Sc2CoAgC [P4/mmm]
functional: r2SCAN meta-GGA
volume of the conventional unit cell (Z = 1): 76.95 Å³

InGa4P3Sb2 [Cm]
functional: SevenNet-0 (machine-learned potential)
unit-cell volume (20 atoms): 500.1 Å³

Li2HfCl4F2 [I4/mmm]
functional: r2SCAN+rVV10
unit cell volume (18 atoms): 391.5 Å³

VCuAl [P4/nmm]
functional: DFT (PBEsol)
unit-cell volume: 78.42 Å³
number of formula units Z: 2

HgZn4S3Se2 [R3m]
functional: MACE-MPA-0 (machine-learned potential)
cell volume V (hexagonal axes): 683.4 Å³
number of formula units Z: 3
volume per atom: 22.78 Å³

K2TiTaS4 [P6_3/mmc]
functional: r2SCAN meta-GGA
volume of the unit cell: 325.0 Å³
number of atoms in the cell: 16

BaFeH8 [I-4m2]
functional: HSE06 hybrid DFT
cell volume: 184.2 Å³
number of atoms in the cell: 20

AgAlO2 [Pna2_1]
functional: r2SCAN meta-GGA
unit-cell volume: 203.7 Å³
number of formula units Z: 4

Tl2RhNp3O12 [P1]
functional: r2SCAN+U
unit cell volume (Z = 1): 319.9 Å³

YNbO4 [P2/c]
functional: PET-OMAD-S (machine-learned potential)
unit cell volume (12 atoms): 144.4 Å³
volume per atom: 12.04 Å³

Pb3SnTi2O9 [Cmm2]
functional: PBE+U
unit-cell volume: 412.3 Å³
number of atoms in the cell: 30

YSc3Rh4Te4 [P-43m]
functional: mBEEF
volume of the conventional unit cell: 249.8 Å³
number of formula units Z: 1
volume per atom: 20.82 Å³

CaRu2GeAs [I4mm]
functional: HISS
volume of the conventional unit cell: 176.2 Å³
number of atoms in the cell: 10

NiAg3Cu4 [Pmm2]
functional: EAM (force field)
conventional cell volume: 113.3 Å³
number of formula units Z: 1

Sr12LaCu12Sc11Se36 [C2/m]
functional: r2SCAN meta-GGA
unit cell volume (144 atoms): 3318 Å³

Ba2PbSnO6 [Fm-3m]
functional: WC
cell volume (40 atoms): 610.4 Å³